With r²SCAN, we obtain for intermetallic Ru2MnAl (Fm-3m, No. 225) a G of 141 GPa and a Young's modulus E of 349 GPa. Calculations on LaAg6Zn2 (P4/mmm) with r²SCAN yield a G of 26.0 GPa, a Young's modulus E of 70.7 GPa, a Poisson ratio (ν) of 0.36, a density ρ of 8.80 g/cm³, a bulk modulus of 83.8 GPa and an AU of 1.7. With r2SCAN+rVV10, we obtain for P3N3Cl3F3 (Cmc2_1, No. 36) a G of 7.2 GPa, a Young's modulus E of 17.8 GPa, a Poisson ratio (ν) of 0.24, a density ρ of 2.31 g/cm³, a bulk modulus of 11.3 GPa and an AU of 0.79. With r²SCAN, we obtain for barium tetraborate (BaB4O7) (Pnma, No. 62) a G of 127 GPa and a Young's modulus E of 307 GPa. Calculations on Y2Pt2Si3 (Cmcm) with r²SCAN yield a G of 82.5 GPa, a Young's modulus E of 207 GPa, a Poisson ratio (ν) of 0.26, a density ρ of 8.62 g/cm³, a bulk modulus of 140 GPa and an AU of 0.08. Calculations on C9H16B9NO (P-1, No. 2) with r2SCAN+rVV10 yield a G of 5.9 GPa, a Young's modulus E of 15.2 GPa, a Poisson ratio (ν) of 0.28, a density ρ of 1.32 g/cm³, a bulk modulus of 10.9 GPa and an AU of 1.3. Calculations on yttrium chromium platinum germanide (Y2CrPt4Ge3) (P-4m2, No. 115) with r²SCAN yield a G of 22.0 GPa, a Young's modulus E of 62.6 GPa, a Poisson ratio (ν) of 0.43, a density ρ of 11.1 g/cm³, a bulk modulus of 138 GPa and an AU of 6.4. With r²SCAN, we obtain for intermetallic La4Mg3Al (R-3m, No. 166) a G of 22.8 GPa, a Young's modulus E of 56.8 GPa, a Poisson ratio (ν) of 0.24, a density ρ of 4.48 g/cm³, a bulk modulus of 36.9 GPa and an AU of 2.1. With r²SCAN, we obtain for intermetallic Mn3Co4Ga (I4/mmm, No. 139) a G of 116 GPa and a Young's modulus E of 290 GPa. With r²SCAN, we obtain for intermetallic SrNi2Ga2 (Fddd, No. 70) a G of 13.3 GPa, a Young's modulus E of 37.5 GPa, a Poisson ratio (ν) of 0.42, a density ρ of 6.13 g/cm³, a bulk modulus of 70.5 GPa and an AU of 4.6. With r²SCAN, we obtain for silver scandium fluoride (Ag2ScF5) (Pnma, No. 62) a G of 18.5 GPa, a Young's modulus E of 51.2 GPa, a Poisson ratio (ν) of 0.38, a density ρ of 5.68 g/cm³, a bulk modulus of 69.3 GPa and an AU of 0.53. Calculations on intermetallic NbCoPd4 (Amm2, No. 38) with GGA-PBEsol yield a G of 91 GPa and a Young's modulus E of 239 GPa. Calculations on RbBaSnNbO6 (F-43m, No. 216) with r²SCAN yield a G of 108 GPa and a Young's modulus E of 267 GPa. With r2SCAN+U, we obtain for La4Co3O10 (Fmm2) a G of 87.5 GPa, a Young's modulus E of 225 GPa, a Poisson ratio (ν) of 0.29, a density ρ of 7.12 g/cm³, a bulk modulus of 174 GPa and an AU of 0.08. With r²SCAN, we obtain for ordered Mg1.5Zn0.5Ni (Fd-3m, No. 227) a G of 40.8 GPa, a Young's modulus E of 105 GPa, a Poisson ratio (ν) of 0.29, a density ρ of 4.58 g/cm³, a bulk modulus of 81.8 GPa and an AU of 0.08. With r²SCAN, we obtain for ordered CaIn1.5Ga0.5 (P3m1, No. 156) a G of 35.8 GPa, a Young's modulus E of 85.6 GPa, a Poisson ratio (ν) of 0.20, a density ρ of 5.35 g/cm³, a bulk modulus of 46.0 GPa and an AU of 0.24. Calculations on Al3CrO6 (P-31c) with r2SCAN+U yield a G of 146 GPa and a Young's modulus E of 365 GPa. With r²SCAN, we obtain for barium yttrium molybdenum oxide (Ba2YMoO6) (Fm-3m, No. 225) a G of 72 GPa and a Young's modulus E of 186 GPa. Calculations on ordered Zr0.5Ti0.5C (R-3m, No. 166) with r²SCAN yield a G of 175 GPa and a Young's modulus E of 423 GPa. With GGA-PBEsol, we obtain for scandium oxide (Sc2O) (Fd-3m, No. 227) a G of 49 GPa and a Young's modulus E of 128 GPa. Calculations on yttrium tin selenide (Y5SnSe5) (C2/m, No. 12) with r2SCAN+rVV10 yield a G of 40.7 GPa, a Young's modulus E of 100 GPa, a Poisson ratio (ν) of 0.23, a density ρ of 5.36 g/cm³, a bulk modulus of 62.2 GPa and an AU of 0.92. With r²SCAN, we obtain for ordered Zr0.5Ti0.5As0.5P0.5 (P6_3mc, No. 186) a G of 86.8 GPa, a Young's modulus E of 215 GPa, a Poisson ratio (ν) of 0.24, a density ρ of 5.70 g/cm³, a bulk modulus of 135 GPa and an AU of 0.49. With r2SCAN+rVV10, we obtain for La4Sb2PSe (P2/m, No. 10) a G of 38.3 GPa, a Young's modulus E of 96.4 GPa, a Poisson ratio (ν) of 0.26, a density ρ of 6.05 g/cm³, a bulk modulus of 66.4 GPa and an AU of 1.3. Calculations on BiNi2ScO6 (R3) with r2SCAN+U yield a G of 78.7 GPa, a Young's modulus E of 205 GPa, a Poisson ratio (ν) of 0.30, a density ρ of 6.83 g/cm³, a bulk modulus of 170 GPa and an AU of 0.08.